Computed values

With r2SCAN+U, we obtain for Ba2BiFeO6 [Fm-3m] a net spin moment of 0.00 μB/atom.
With r2SCAN+rVV10, we obtain for NiSnSb2S6 [P-1] a net spin moment of 0.00 μB/atom.
Calculations on Co4Au5 [I4/mmm] (spins ferromagnetic) with PBEsol+SOC yield a net spin moment of 0.81 μB/atom.
Calculations on CoPd7Pt [Imm2] with GGA-PBEsol yield a net spin moment of 0.52 μB/atom.